First-principles data

| crystal | space group | system | method | surface ionization energy [eV] |
|---|---|---|---|---|
| triclinic C<sub>10</sub>H<sub>8</sub>CoN<sub>6</sub>O<sub>4</sub>S<sub>2</sub> (100) | P-1 | terminated by 2 H (out of CH<sub>2</sub>O) over S and 2 C, from the bulk band edges | HSE06 hybrid DFT | 6.19 |